crystal  case  method  theoretical min. direct gap [eV]
AgBSe₂  (110) surface slab, film thickness ~8 Å, plane indexed on the ordered lattice, S replacing the outermost Se atoms  sX-LDA  2.548